Calculated properties

Q: What does CHGNet 0.3.0 (machine-learned potential) give for Al3 Cu1 [C2/m]?
A: The volume of the unit cell is 121.2 Å³, the number of atoms in the cell is 8 and the volume per atom is 15.15 Å³.

Q: What does PBEsol give for In2FeRuGa2 [Amm2]?
A: The volume of the unit cell is 193.2 Å³ and the number of formula units Z is 2.

Q: What does r2SCAN give for Mg4SnB2 [I4/mmm]?
A: The volume of the unit cell is 286.3 Å³ and the number of formula units Z is 2.

Task: estimate the r2SCAN result for Hf2Nb4Ge3C4 [P-6m2].
Answer: volume of the unit cell (13 atoms) 183.6 Å³

Task: estimate the HSE06 result for La10 N1 P1 [P2/m].
Answer: volume of the unit cell (12 atoms) 421.8 Å³

Q: What does PBEsol+U give for LuVO3 [Pm-3m]?
A: The volume of the unit cell (Z = 1) is 52.41 Å³.

Task: estimate the PET-MAD-S 1.6 (machine-learned potential) result for Sn1 Ti8 [I4/mmm].
Answer: volume of the unit cell 319.8 Å³ and number of formula units Z 2

Task: estimate the CHGNet 0.3.0 (machine-learned potential) result for BeAu2 [I4/mmm] (remark: doubtful: it relaxed to a cell whose proportions differ from the given one's by over 8%).
Answer: volume of the unit cell 91.45 Å³ and number of formula units Z 2

Task: estimate the PBEsol result for Ag1 Al3 Ti4 [I4/mmm].
Answer: volume of the unit cell (Z = 2) 254.4 Å³

Task: estimate the r²SCAN+U result for Fe2 O7 Sb2 [Fd-3m].
Answer: volume of the unit cell (Z = 8) 1031 Å³

Q: What does r²SCAN+rVV10 give for Cs1 Ge1 S4 Sb1 [P2_1]?
A: The volume of the unit cell (14 atoms) is 402.5 Å³.

Q: What does r2SCAN give for RbIn2TlSe4 [P-6m2]?
A: The volume of the unit cell is 224.4 Å³ and the number of atoms in the cell is 8.

Task: estimate the SCAN result for Cu2 Mg1 Si2 Y1 [P-3m1].
Answer: volume of the unit cell 96.94 Å³ and number of formula units Z 1

Q: What does PBEsol give for Mo3 N4 Nb1 [Cmmm]?
A: The volume of the unit cell is 160.0 Å³, the number of atoms in the cell is 16 and the volume per atom is 9.997 Å³.

Q: What does r²SCAN+U+rVV10 give for Ni4(PO4)3 [I-42d]?
A: The volume of the unit cell (Z = 4) is 767.6 Å³.

Task: estimate the r2SCAN result for Al1 Mn2 Pt1 [Pnma].
Answer: volume of the unit cell 229.3 Å³ and number of atoms in the cell 16